First-principles data

With r2SCAN, we obtain for BaMg5Ga3 (Cmcm) a permittivity at 633 nm (ε1) of -6.9 and a permittivity at 633 nm (ε2) of 23. With r2SCAN, we obtain for GaTiCu₂ (Fm3̄m) a permittivity at 633 nm (ε1) of 2.5 and a permittivity at 633 nm (ε2) of 12. Calculations on CaYSn6 (P4/mmm) with r2SCAN yield a permittivity at 633 nm (ε1) of -27 and a permittivity at 633 nm (ε2) of 24. Calculations on In₂Zn₂Mg₂Ca (R3̄m) with r2SCAN yield a permittivity at 633 nm (ε1) of -4.4 and a permittivity at 633 nm (ε2) of 27. Calculations on GaTa₃N (Cmcm) with r2SCAN yield a permittivity at 633 nm (ε1) of 2.8 and a permittivity at 633 nm (ε2) of 26. With r2SCAN, we obtain for Al₄GaCa₅Si₅ (P6̄m2) a permittivity at 633 nm (ε1) of 6.8 and a permittivity at 633 nm (ε2) of 9.2. With r2SCAN+rVV10, we obtain for Th₂AcLaAs₄ (P2/m) a permittivity at 633 nm (ε1) of 9.1 and a permittivity at 633 nm (ε2) of 3.7. With r2SCAN, we obtain for Zn₂PtLaGe (Imm2) a permittivity at 633 nm (ε1) of -2.3 and a permittivity at 633 nm (ε2) of 14. Calculations on Sc₂Po₃ (C2/m) with r2SCAN+rVV10 yield a permittivity at 633 nm (ε1) of 8.5 and a permittivity at 633 nm (ε2) of 18. Calculations on Ga₅Cu₂Sc₅ (C2/m) with r2SCAN yield a permittivity at 633 nm (ε1) of 4.0 and a permittivity at 633 nm (ε2) of 22. Calculations on In₆Au₄Rb (P6̄m2) with r2SCAN yield a permittivity at 633 nm (ε1) of -17 and a permittivity at 633 nm (ε2) of 18. Calculations on ZnPd₅Mg₂B₂ (P4/mbm) with r2SCAN yield a permittivity at 633 nm (ε1) of -8.6 and a permittivity at 633 nm (ε2) of 10. With r2SCAN, we obtain for Fe3Rh4In (P4/mmm) a permittivity at 633 nm (ε1) of 6.5 and a permittivity at 633 nm (ε2) of 28. Calculations on Ni2IrB (Cmcm) with r2SCAN yield a permittivity at 633 nm (ε1) of -9.9 and a permittivity at 633 nm (ε2) of 25. Calculations on IrTa₄ (I4/m) with r2SCAN yield a permittivity at 633 nm (ε1) of -5.1 and a permittivity at 633 nm (ε2) of 28. With r2SCAN, we obtain for YRh2Si2 (P4/nmm) a permittivity at 633 nm (ε1) of -0.42 and a permittivity at 633 nm (ε2) of 13. Calculations on Chevrel phase LiMo6Se8 (R-3) with r2SCAN yield a permittivity at 633 nm (ε1) of 17 and a permittivity at 633 nm (ε2) of 8.3. With r2SCAN, we obtain for WV₅Si₂ (P4̄m2) a permittivity at 633 nm (ε1) of 5.1 and a permittivity at 633 nm (ε2) of 30. With r2SCAN, we obtain for Rh₅Fe₄Mg (P4/mmm) a permittivity at 633 nm (ε1) of 5.0 and a permittivity at 633 nm (ε2) of 30. With r2SCAN+rVV10, we obtain for Nb₂TiS₆ (C2/m) a permittivity at 633 nm (ε1) of 0.91 and a permittivity at 633 nm (ε2) of 9.8. Calculations on BaMgPt2In (I-4m2) with r2SCAN yield a permittivity at 633 nm (ε1) of -4.7 and a permittivity at 633 nm (ε2) of 11. With r2SCAN, we obtain for Cu₄PdY (F4̄3m) a permittivity at 633 nm (ε1) of -1.1 and a permittivity at 633 nm (ε2) of 15. Calculations on Al₂NiFe (Fm3̄m) with r2SCAN yield a permittivity at 633 nm (ε1) of -7.5 and a permittivity at 633 nm (ε2) of 18. Calculations on PtHf (Pnma) with r2SCAN yield a permittivity at 633 nm (ε1) of 6.9 and a permittivity at 633 nm (ε2) of 17.